Calculated properties

BaSrLuFeO6 (F-43m, #216)
functional: DFT-r2SCAN
unit cell volume (Z = 4): 523.0 Å³

Ce2ZrO6 (P-3m1, #164)
functional: DFT-PBEsol
cell volume V (9 atoms): 111.1 Å³
volume per atom: 12.35 Å³

ordered Ta0.5Nb0.5P (Imm2, #44)
functional: DFT-PBE
conventional cell volume (8 atoms): 127.5 Å³

Ga2Al5Sb7 (R3m)
functional: PET-OMat-S+D3(BJ) (machine-learned potential)
volume of the conventional unit cell (hexagonal axes): 1219 Å³
number of formula units Z: 3

TiMoCo3Al3 (R-3m, #166)
functional: DFT-PBEsol
volume of the unit cell (hexagonal axes, Z = 3): 308.2 Å³

Y2Ni2O5 (P-1)
functional: r2SCAN+U
unit cell volume: 884.9 Å³
number of atoms in the cell: 72

CaMoO4 (P4/nbm, #125)
functional: PET-OMat-S (machine-learned potential)
cell volume (12 atoms): 160.4 Å³

Rb2SeI6 (Fm-3m, #225)
functional: DFT-PBEsol
cell volume (Z = 4): 1425 Å³
volume per atom: 39.58 Å³

InVO4 (F-43m, #216)
functional: DFT-HSE06
unit cell volume: 623.8 Å³
number of formula units Z: 4

ordered ZnSn0.5Si0.5As2 (I-4, #82)
functional: WC
volume of the unit cell: 376.9 Å³
number of atoms in the cell: 16

wurtzite-stannite MgCu2SiSe4
functional: MACE-MPA-0 (machine-learned potential)
unit-cell volume (16 atoms): 361.5 Å³

ScIn5N6 (P3m1, #156)
functional: DFT-PBEsol
unit-cell volume (12 atoms): 182.8 Å³

GeSeS (P2_1/c, #14)
functional: r2SCAN+D4
cell volume V: 313.6 Å³
number of atoms in the cell: 12

Zr3Si3N8 (R3, #146)
functional: DFT (LDA)
unit cell volume (hexagonal axes): 480.8 Å³
number of atoms in the cell: 42
volume per atom: 11.45 Å³

SnGeSi2O8 (C2/m)
functional: DFT-PBEsol
volume of the conventional unit cell: 222.0 Å³
number of formula units Z: 2

Ba2ZnNpO6 (Fm-3m, #225)
functional: DFT-r2SCAN
unit cell volume (Z = 4): 584.0 Å³
volume per atom: 14.60 Å³

K3N2F9 (R32)
functional: r2SCAN+rVV10
volume of the unit cell (hexagonal axes): 771.1 Å³
number of atoms in the cell: 42
volume per atom: 18.36 Å³

LiCuS (F-43m, #216)
functional: PET-OMAD-S (machine-learned potential)
unit-cell volume: 163.8 Å³
number of formula units Z: 4

ZrAuGe2 (P4/nmm, #129)
functional: DFT-r2SCAN
unit cell volume (Z = 2): 145.1 Å³

Ta4BC (I422, #97)
functional: DFT-r2SCAN
unit cell volume: 158.7 Å³
number of formula units Z: 2
volume per atom: 13.22 Å³

K3Tc4O12 (P4/mmm, #123)
functional: r2SCAN+rVV10
unit cell volume: 225.7 Å³
number of atoms in the cell: 19

GeSb2SeTe3 (Imm2, #44)
functional: DFT-PBEsol
unit cell volume: 420.8 Å³
number of formula units Z: 2

K2NiF4-type Sr2HfO4
functional: PBE0
volume of the conventional unit cell (Z = 2): 213.2 Å³

CdGa2SiAs4 (I-42m, #121)
functional: PET-OMat-S (machine-learned potential)
cell volume V: 389.7 Å³
number of atoms in the cell: 16
volume per atom: 24.36 Å³

Ba7Cu24MgO32 (Fmm2, #42)
functional: DFT-HSE06
unit-cell volume (Z = 4): 3776 Å³
volume per atom: 14.75 Å³

Na2PbGeSe4 (Cm, #8)
functional: DFT-PBEsol
unit cell volume (Z = 2): 390.2 Å³

Na2InGaTe4 (Fmm2)
functional: SevenNet-l3i5 (machine-learned potential)
unit cell volume: 1212 Å³
number of atoms in the cell: 32

Sr2Cu2In2Se3S3 (Cm)
functional: DFT-PBEsol
unit cell volume: 517.8 Å³
number of atoms in the cell: 24
volume per atom: 21.57 Å³

W3Mo (Cmmm)
functional: PET-OMAD-S (machine-learned potential)
conventional cell volume (16 atoms): 249.8 Å³

Al3AsSeS2 (Cm)
functional: optB88-vdW
cell volume V: 303.4 Å³
number of formula units Z: 2

KAlTi3O8 (Cm)
functional: DFT-r2SCAN
unit cell volume (Z = 2): 293.3 Å³

BeGa2SiN4 (I-4)
functional: DFT-PBEsol
cell volume V: 155.8 Å³
number of formula units Z: 2
volume per atom: 9.740 Å³